PET-OMat-S (machine-learned potential) predicts that La2Ni8SiGe [Immm] has a cell volume V of 349.9 Å³, a number of atoms in the cell of 24 and a volume per atom of 14.58 Å³.
DFT-HSE06 gives hexagonal Na₂Zn₂GeSn [P6̄m2] a cell volume V of 127.3 Å³ and a number of formula units Z of 1.